Calculated properties

TbAl2Ge2 (space group P-3m1) by r2SCAN → V<sub>zz</sub> at the Al nucleus -0.30 ×10²¹ V/m², η<sub>Q</sub>(Al) 0.00, magnitude of e²qQ/h at the Al site 1.06 MHz, highest pure quadrupole resonance frequency of aluminum 0.318 MHz, V<sub>zz</sub> at the Ge nucleus -1.84 ×10²¹ V/m², η<sub>Q</sub>(Ge) 0.00
MgC<sub>2</sub> (space group P4<sub>2</sub>/mnm, No. 136), -0.8% equibiaxial strain in (001) by MGGAC → onset of the high-absorption region (α ≥ 10/μm) 5.327 eV, reflectivity at 589 nm 12.13 %, refractive index at a wavelength of 589 nm 2.069, optical constant k at λ = 589 nm 0.000, refractive index at a wavelength of 193 nm 2.662, optical constant k at λ = 193 nm 0.958
Ir<sub>2</sub>Zn<sub>2</sub>Ga (space group P4/mbm, No. 127) by r2SCAN → ρλ along the worst axis 51.6 ×10⁻¹⁶ Ω m²
InSnF3 (space group Cmc21) by r2SCAN+rVV10 → mean Bader atomic volume of indium 29.1 Å3, mean Bader atomic volume of tin 21.7 Å3, mean Bader atomic volume of fluorine 13.6 Å3
A15 Cr3Rh (space group Pm-3n), +0.5% biaxial strain in the (001) plane by SevenNet-l3i5 (machine-learned potential) → energy difference ΔE with respect to the unstrained lattice 0.829 meV/atom, avg. in-plane stress (+ = tension) 2.086 GPa
Ti3Mn4Sb (space group Im-3m), double counting: fixed, bands: pbesol, kelvin: 600 by PBEsol+DMFT at 600 K with a fixed double counting → magnetic-ion share of the DMFT DOS at the gap edge where that share is smaller (0 if gapless or if a wide band sets the gap) 0.00 %
NaTlO<sub>2</sub> (space group R-3m, No. 166), electron transport by HSE06 with spin–orbit coupling → (S²σ/τ)_max at T = 300 K 2.2 ×10¹⁰ W/(m K² s), (S²σ/τ)_max at T = 600 K 5.9 ×10¹⁰ W/(m K² s), (S²σ/τ)_max at T = 900 K 11 ×10¹⁰ W/(m K² s)
K2MgI4 (space group Cmmm) by PBEsol → E<sub>f</sub> -1.47 eV per atom
Fe<sub>2</sub>MoO<sub>4</sub> (space group C2/m, No. 12), 300 K by r2SCAN+U → median mean free path of heat-carrying phonons 92 nm, median phonon group velocity (heat-carrying modes) 3.1 km s⁻¹, median relaxation time of heat-carrying phonons 23 ps
La<sub>2</sub>FeGe<sub>3</sub> (space group Fmmm, No. 69) by r2SCAN → computed energy gap 0.00 eV
TiCu5Ga2 (space group P4/mmm) by r2SCAN → mean net atomic charge of Ti from Bader analysis 1.34 e, mean net atomic charge of Cu from Bader analysis -0.26 e, mean net atomic charge of Ga from Bader analysis -0.02 e
OsPt5 (space group Cmmm) by HSE06 → computed energy gap 0.00 eV
NbTiMn<sub>4</sub> (space group F-43m, No. 216) by PET-OMat-S (machine-learned potential) → Hill-averaged shear modulus G<sub>H</sub> 50.12 GPa, Hill-averaged Young's modulus 137.1 GPa, C<sub>11</sub> 229.2 GPa, C<sub>12</sub> 143.4 GPa, C<sub>44</sub> 55.60 GPa, ν<sub>H</sub> 0.367
La<sub>6</sub>Rh<sub>2</sub>IrPt (space group R3, No. 146) by r2SCAN → interband part of Im ε(ω) at a photon energy of 0.5 eV 49, interband part of Im ε(ω) at a photon energy of 0.75 eV 37, interband part of Im ε(ω) at a photon energy of 1 eV 33, interband part of Im ε(ω) at a photon energy of 1.25 eV 29, interband part of Im ε(ω) at a photon energy of 1.5 eV 22, interband part of Im ε(ω) at a photon energy of 2 eV 14
Hf<sub>2</sub>ZrRh (space group P4/mmm, No. 123), +0.8% [110] uniaxial strain by PET-MAD-S 1.6 (machine-learned potential) → softest optical mode frequency at q = 0 (negative if unstable) 82.76 1/cm
Hg<sub>2</sub>TaV<sub>2</sub>S<sub>6</sub> (space group P-1, No. 2) by r2SCAN+rVV10 → centre of gravity of the occupied S 3p states with respect to the Fermi energy -3.56 eV
MgCdZn2Se4 (space group I-42m), Mg vacancy by r2SCAN+rVV10 with HSE06 band edges (remark: further charges may be stable) → PL FWHM (300 K, electron capture, initial charge -1) 0.36 eV
Rb<sub>6</sub>MoP<sub>4</sub> (space group P6<sub>3</sub>mc, No. 186) by r2SCAN+rVV10 → volume per atom 34.7 Å^3/atom
BaSrCuO3 (space group C2/m), (001) surface, ending in Ba over O, from the bulk band edges by r2SCAN (remark: The ionisation energy lies outside the usual range, so it may be wrong) → surface EA 0.49 eV
Lu2Ti4O11 (space group C2/c), O vacancy, site 8f at 0.13 0.2 0.95 by DD-RSH-CAM (remark: further charges may be stable) → (+2/+1) CTL above the VBM 4.40 eV, (+2/+1) CTL below the CBM 1.61 eV, (+1/0) CTL above the VBM 4.67 eV, donor ionization energy (+1/0) 1.34 eV
FrCs<sub>3</sub>Br<sub>4</sub> (space group Cmmm, No. 65) by HSEsol (remark: without LO-TO splitting) → ω<sub>max</sub>(Γ) 85 1/cm
Cs<sub>2</sub>Ca<sub>3</sub>Cl<sub>8</sub> (space group C2/m, No. 12) by r2SCAN+rVV10 → V<sub>zz</sub> at the Cs nucleus -7.13 ×10²¹ V/m², η<sub>Q</sub>(Cs) 0.30, magnitude of e²qQ/h at the Cs site 0.591 MHz, highest pure quadrupole resonance frequency of cesium 0.126 MHz
In3GaO6 (space group Cmc21) by r2SCAN shifted to the HSE06 gap → n<sub>a</sub>(589 nm) 2.08, index of refraction for b-polarized light (589 nm) 2.07, refractive index for 589 nm light polarised parallel to the c-axis 2.10
TiBi<sub>2</sub>AlO<sub>6</sub> (space group R3, No. 146) by HSE06 → volume per atom 11.8 Å^3/atom